Calculated properties

crystal  space group  theory  electric field gradient (EFG) Vzz at potassium nuclei [×10²¹ V/m²]  K-site field-gradient asymmetry parameter  magnitude of CQ(K) [MHz]  highest nuclear quadrupole resonance frequency of potassium [MHz]  electric field gradient (EFG) Vzz at sodium nuclei [×10²¹ V/m²]  Na-site field-gradient asymmetry parameter
KNaZnO2  C2/c  r2SCAN  2.73  0.70  3.99  2.15  1.71  0.49